Computed values

[r2SCAN+rVV10 with HSE06 band edges] GeTe6Ti (C2/m, monoclinic), O(Te) defect, 4i, frac. coords. 0.37 0 0.54, growth conditions minimizing the defect's E_form: ΔHf (EF = E_VBM + Eg/2) = 2.29 eV